Simulation summary

DFT (r2SCAN) run on chalcopyrite As2GeZn in I-42d, no. 122 finished: unit cell volume (16 atoms) = 359.5 Å³
PET-OMat-S (machine-learned potential) run on Zr6FeCo5 in Cmmm finished: unit cell volume = 389.6 Å³, number of atoms in the cell = 24
r2SCAN+rVV10 run on Hf3Se in Cmcm finished: unit cell volume = 316.3 Å³, number of formula units Z = 4, volume per atom = 19.77 Å³
PBE+D3(BJ) run on CuPt-ordered AlAs2Ga finished: unit cell volume (hexagonal axes) = 276.4 Å³, number of formula units Z = 3, volume per atom = 23.04 Å³